Computed values

1. orthorhombic Ta2C (Pnma): r2SCAN meta-GGA 1D u_rms(Ta) at 0 K 0.025 angstrom, 1D u_rms(C) at 0 K 0.048 angstrom
2. Mn3PS8 (R-3m): r2SCAN+rVV10 1D u_rms(Mn) at 0 K 0.042 angstrom, 1D u_rms(P) at 0 K 0.048 angstrom, 1D u_rms(S) at 0 K 0.049 angstrom